DFT results

compound & symmetry & case & method & remark & result \\
\hline
HfTiZn$_{2}$ & P4mm, #99 & cell parameters taken from HfTiAg$_{2}$ & LDA & - & density of states within about 0.2 eV of the Fermi energy 0.834 states/eV per atom; mean Fermi velocity ⟨v$_{F}$⟩ 3.154 10⁵ m/s \\
W$_{2}$VMoC$_{4}$ & R3m, #160 & cell parameters taken from Ti$_{2}$VMoC$_{4}$ & LDA & - & density of states within about 0.2 eV of the Fermi energy 0.550 states/eV per atom \\
Nb$_{3}$Co$_{3}$Ge$_{2}$Si & P-62m, #189 & cell parameters taken from Nb$_{3}$Ru$_{3}$Ge$_{2}$Si & mBEEF & - & density of states within about 0.2 eV of the Fermi energy 0.723 states/eV per atom; spin polarization near E$_{F}$ 9.51 %; max. atomic spin moment m$_{s}$ 1.503 μB \\
Mo$_{2}$PtRh & Pmm2, #25 & - & r²SCAN & - & density of states within about 0.2 eV of the Fermi energy 0.545 states/eV per atom; mean Fermi velocity ⟨v$_{F}$⟩ 5.613 10⁵ m/s; directionally averaged bare plasma frequency 6.056 eV; (ρλ)_avg over directions 8.524 10⁻¹⁶ Ω m² \\
L12 Pt$_{3}$Cu & - & - & GGA-PBEsol & - & density of states within about 0.2 eV of the Fermi energy 0.865 states/eV per atom; directionally averaged bare plasma frequency 6.495 eV; (ρλ)_avg over directions 6.841 10⁻¹⁶ Ω m²; relative total energy (Cmmm phase taken as zero) 9.53 meV atom⁻¹ \\
PdCd & Pm-3m, #221 & - & optB88-vdW & - & density of states within about 0.2 eV of the Fermi energy 0.415 states/eV per atom \\
Y$_{2}$Ir$_{2}$In & Immm, #71 & under biaxial strain of +1.5% in the (100) plane & optB88-vdW & - & density of states within about 0.2 eV of the Fermi energy 0.687 states/eV per atom \\
Ba$_{2}$NiAgAs$_{2}$ & P-6m2, #187 & - & optB86b-vdW & - & density of states within about 0.2 eV of the Fermi energy 0.651 states/eV per atom \\
Ru$_{3}$CoNi$_{2}$ & Cm, #8 & - & BEEF-vdW & - & density of states within about 0.2 eV of the Fermi energy 1.093 states/eV per atom \\
YAu$_{2}$Al$_{2}$ & I4/mmm, #139 & - & HSE06 & - & density of states within about 0.2 eV of the Fermi energy 0.385 states/eV per atom \\
rock-salt ScSb & Fm-3m & - & GGA-PBEsol & - & density of states within about 0.2 eV of the Fermi energy 0.186 states/eV per atom; mean Fermi velocity ⟨v$_{F}$⟩ 6.924 10⁵ m/s; Hill-averaged shear modulus G$_{H}$ 38.21 GPa; Hill Young's modulus E$_{H}$ 97.43 GPa; elastic constant C$_{11}$ 169.7 GPa; elastic constant C$_{12}$ 23.32 GPa \\
ZrIrIn$_{5}$ & P4/mmm, #123 & - & HSE06 & - & density of states within about 0.2 eV of the Fermi energy 0.353 states/eV per atom \\
Zr4Zn2S & C2/m & (010) surface, 9.4 Å film & HSEsol & - & density of states within about 0.2 eV of the Fermi energy 0.684 states/eV per atom \\
3R-niobium(IV) selenide & - & - & r²SCAN-L & - & density of states within about 0.2 eV of the Fermi energy 0.978 states/eV per atom; mean Fermi velocity ⟨v$_{F}$⟩ 2.184 10⁵ m/s \\
NbIrTiAl & F-43m, #216 & - & r²SCAN & not the ground state & density of states within about 0.2 eV of the Fermi energy 0.318 states/eV per atom; mean Fermi velocity ⟨v$_{F}$⟩ 2.607 10⁵ m/s; spin polarization near E$_{F}$ -1.54 %; max. atomic spin moment m$_{s}$ 1.725 μB \\
CoCuAl & F-43m, #216 & - & GGA-PBEsol & - & density of states within about 0.2 eV of the Fermi energy 0.860 states/eV per atom; mean Fermi velocity ⟨v$_{F}$⟩ 2.954 10⁵ m/s \\